Calculated properties

[DFT-LDA] BiSbTe3 (P2_1/m) (remark: doubtful: it includes the strain energy of another functional's geometry): energy relative to the P2/m ordering = -0.514 meV/atom